Calculated properties

crystal & space group & method & result \\
\hline
La₂NiO₄ & I4/mmm, No. 139 & PBE & unit cell volume 188.7 Å³; number of formula units Z 2 \\
Mg₄SnSe₅ & Immm, No. 71 & HSE06 & unit cell volume 439.8 Å³; number of atoms in the cell 20 \\
AgFe2GaTe4 & I-42m & r²SCAN+rVV10 & unit-cell volume (Z = 2) 460.3 Å³ \\
BaScSi & P4/nmm, No. 129 & HISS & unit cell volume 174.2 Å³; number of atoms in the cell 6 \\